Computed values

Formula & Space group & Functional & Energy above hull [meV/atom] & Cohesive energy [eV/atom] & States at Fermi level [per eV per atom] & Unenhanced Sommerfeld coefficient [mJ/(mol K²)] & Density [g/cm³] & Formation energy with spin-orbit coupling [eV/atom] \\
\hline
YRhPdSn & F-43m & r2SCAN & 70 & 5.05 & 0.59 & 5.56 & 9.28 & -0.811 \\